Calculated properties

Calculations on Li$_2$Ag$_2$ZnF$_6$ in C2/m with r2SCAN yield an energy above the convex hull of 30 meV per atom, a cohesive energy per atom of 3.68 eV per atom and a crystallographic density D$_x$ of 5.16 g/cm3.
Calculations on a Si$_{\mathrm{S}}$ center in sphalerite (zinc sulphide) with DD-RSH-CAM yield a donor level (0/+1) above E$_v$ of 1.72 eV, a donor level (0/+1) below E$_c$ of 2.36 eV, an acceptor level (-1/0) above E$_v$ of 2.36 eV, an acceptor level (-1/0) below E$_c$ of 1.73 eV, a double acceptor level (-2/-1) above E$_v$ of 3.24 eV and a double acceptor level (-2/-1) below E$_c$ of 0.85 eV.
With r2SCAN+rVV10, we obtain for cubic ScAs(100) covered by fcc Cu(100) a work of separation (WoS) of 2.03 J/m2, a shortest film–substrate distance of 2.49 Å and a contact potential V$_c$ of 0.338 eV.
With r2SCAN, we obtain for Fe$_6$GaGe in P$\bar{6}$m2 an interband imaginary permittivity ε″ at 3 eV of 14 and an interband imaginary permittivity ε″ at 5 eV of 7.3.
Calculations on BaZn2Ti2O7 in Imm2 with r2SCAN (remark: signs depend on the cell's orientation) yield a piezoelectric constant e$_{15}$ of 0.96 C m⁻², a piezoelectric constant e$_{24}$ of 0.72 C m⁻², a piezoelectric constant e$_{31}$ of -0.19 C m⁻², a piezoelectric constant e$_{32}$ of 0.09 C m⁻² and a piezoelectric constant e$_{33}$ of 1.53 C m⁻².
With r2SCAN, we obtain for La3Fe2Ge2N3 in I4/mmm an average La Bader charge of 1.77 e, an average Fe Bader charge of 0.17 e, an average Ge Bader charge of -0.21 e and an average N Bader charge of -1.75 e.
Calculations on KZnCrF$_6$ in P$\bar{3}$1c (at T = 300 K) with r2SCAN+U yield a median mean free path of heat carriers of 9.0 nm, a median group velocity v$_g$ of the heat carriers of 2.1 km s⁻¹ and a median lifetime of the phonons responsible for heat conduction of 4.4 ps.
Calculations on p-type carriers in BaSb$_2$F$_{12}$ (barium hexafluoroantimonate) in P$\bar{1}$ with r2SCAN with spin–orbit coupling (remark: The holes are so heavy that they may hop rather than move in bands, which the calculation assumes) yield a peak thermoelectric power factor per relaxation time at room temperature of 5.8 ×10¹⁰ W/(m K² s).
With r2SCAN with spin–orbit coupling, we obtain for conduction electrons in SrCdBi$_2$ in I4/mmm (remark: The undoped crystal's own electrons and holes change the coefficient by 10 μV/K or more up to 10²⁰ per cm³ at 300 K, up to 10²⁰ at 600 K and up to 10²¹ at 900 K, and the second set's often at heavier doping and lower temperature too. Those values hang on the overlap, and on giving electrons and holes the same relaxation time. r2SCAN can close a real gap. HSE06 gives these bands no gap) a thermopower S with 1e+18 carriers/cm³ at 600 K of -85 uV/K, a thermopower S with 1e+19 carriers/cm³ at 600 K of -85 uV/K, a thermopower S with 1e+20 carriers/cm³ at 600 K of -85 uV/K and a thermopower S with 1e+21 carriers/cm³ at 600 K of -36 uV/K.
With r2SCAN with HSE06 band edges, we obtain for antisite vanadium on the Ca sublattice in Ca$_2$VO$_4$Cl in Pbcm (4d site at (0.36, 0.53, 0.25)) a ZPL energy for hole capture by the 0 charge state of 2.86 eV, a Franck–Condon shift for hole capture at charge 0 of 0.94 eV, an average phonon energy ⟨ħω⟩ for hole trapping at a defect of charge 0 of 63 meV, a lower bound on the Huang–Rhys factor S for hole capture in charge state 0 of 15.0 and a photoluminescence peak energy for radiative recombination of a valence-band hole with the defect in charge state 0 of 1.92 eV.
Calculations on PtAuZn$_6$ in R$\bar{3}$m with r2SCAN yield a density of states at the Fermi energy of 0.21 per eV per atom.
Calculations on Li$_4$ZrRuO$_6$ in C2 with r2SCAN yield a formation enthalpy of -2.30 eV per atom.
With r2SCAN+rVV10, we obtain for FeP3N6 in P43212 a formation enthalpy of -0.47 eV per atom.
With r2SCAN, we obtain for La$_4$Ga$_2$O in I4/mmm an interband imaginary permittivity ε″ at 3 eV of 8.6 and an interband imaginary permittivity ε″ at 5 eV of 6.5.
Calculations on Ti$_3$MnNi$_2$Ga$_3$ in P$\bar{6}$2m with r2SCAN yield a minimum Ti–Mn interatomic distance of 2.41 Å, a minimum Ti–Ni interatomic distance of 2.57 Å and a minimum Ni–Ga interatomic distance of 2.63 Å.
With r2SCAN+rVV10 shifted to the HSE06 gap, we obtain for NpI2Br2 in P2/m a calculated absorption threshold measured from the band-gap energy of 0.18 eV, a photon energy hν at the 10 per micron onset of direct absorption of 2.14 eV and an ideal PCE at 0.5 μm absorber thickness (direct transitions only) of 23.1 %.
Calculations on BaCdBiH in P3m1 with r2SCAN-L yield a hole effective mass (harmonic mean over directions) of 0.131 m_e.
With r2SCAN+rVV10, we obtain for K$_2$LaNpS$_4$ in P2/m an average volume per atom of 27.9 A^3/atom.
With r2SCAN+U+rVV10, we obtain for AgCo$_2$F$_{12}$ in P$\bar{1}$ a conduction-band effective mass at 9° from [1$\bar{1}$0] of 1.7 m_e, a conduction-band effective mass at 4° from [110] of 7.7 m_e and an electron m* at 3° relative to the a–b plane normal of 21 m_e.
With r2SCAN with spin–orbit coupling, we obtain for holes in PtSnS4 in P2/m (remark: The undoped crystal's own electrons and holes change the coefficient by 10 μV/K or more up to 10¹⁸ per cm³ at 900 K, and the second set's often at heavier doping and lower temperature too. Those values hang on the gap, and on giving electrons and holes the same relaxation time. r2SCAN usually makes a gap too narrow. HSE06 gives these bands a gap of 1.82 eV) a peak thermoelectric power factor per relaxation time at room temperature of 9.6 ×10¹⁰ W/(m K² s), a peak thermoelectric power factor per relaxation time at 600 K of 26 ×10¹⁰ W/(m K² s) and a peak thermoelectric power factor per relaxation time at 900 K of 44 ×10¹⁰ W/(m K² s).
With HSE06, we obtain for Cs2ZrBr5Cl in I4mm a calculated VBM–CBM gap of 4.02 eV.
Calculations on CaCoNiGe2 in I-4m2 (-2% biaxial strain in the (001) plane) with PET-OMat-S (machine-learned potential) yield an average volume per atom of 16.3 A^3/atom.
With r2SCAN, we obtain for Hf$_7$B$_4$C$_4$ in Immm an unscreened Drude plasma energy of 3.30 eV, a minimum unscreened plasma energy over polarizations of 1.38 eV, a first (lowest) plasmon energy of 21.43 eV, an opaque-surface solar absorptance α$_{sol}$ of 52 %, a daylight transmittance of a 10 nm film of 25 % and a width of the energy range where the principal components of Re ε differ in sign of 0.33 eV.
With r2SCAN+rVV10, we obtain for tetragonal WSi$_2$(110) covered by hexagonal Ru$_7$B$_3$(10$\bar{1}$0) a work of separation (WoS) of 5.00 J/m2, a shortest film–substrate distance of 2.33 Å and a contact potential V$_c$ of 0.49 eV.
With r2SCAN, we obtain for Sr$_4$Cu$_2$Al$_3$ in C2/m a reflectance at a wavelength of 450 nm of 47 %, a reflectance at a wavelength of 550 nm of 55 %, a reflectance at a wavelength of 633 nm of 61 % and a reflectance at a wavelength of 650 nm of 62 %.
Calculations on HfTiSi2 in P21/m with r2SCAN yield an average Hf Bader charge of 1.36 e, an average Ti Bader charge of 1.26 e and an average Si Bader charge of -1.31 e.
With r2SCAN+rVV10, we obtain for orthorhombic SrCaSi(100) covered by body-centered cubic Na(110) a shortest film–substrate distance of 3.14 Å and an interfacial dipole shift of 1.28 eV.
With r2SCAN+U, we obtain for the (110) face of Y$_3$CoO$_6$ in Cmc2$_1$ (terminated by O over Y, from the bulk band edges) a valence band maximum below the vacuum level of 5.28 eV.
Calculations on Ag2ZnAl3 in P63/mmc with r2SCAN yield a formation enthalpy of 0.01 eV per atom.
With GFN1-xTB (tight binding), we obtain for Ti$_3$SnO$_8$ in P2 (+0.75% uniaxial deformation along [100]) a hole effective mass (harmonic mean over directions) of 1.204 m_e, a ΔE vs. the undeformed cell of 0.329 meV per atom and an axial stress under uniaxial loading (tensile positive) of 1.523 GPa.
With r2SCAN+rVV10 shifted to the HSE06 gap, we obtain for Cs$_2$TiIBr$_5$ in I4mm a calculated absorption threshold measured from the band-gap energy of 0.07 eV, a photon energy hν at the 10 per micron onset of direct absorption of 2.55 eV, a direct optical absorption coefficient α at λ = 589 nm of 0.00 per μm and an ideal PCE at 0.5 μm absorber thickness (direct transitions only) of 17.4 %.
With r2SCAN, we obtain for Sr$_2$Ir$_5$Zn$_{12}$ in R$\bar{3}$m a formation enthalpy of -0.26 eV per atom.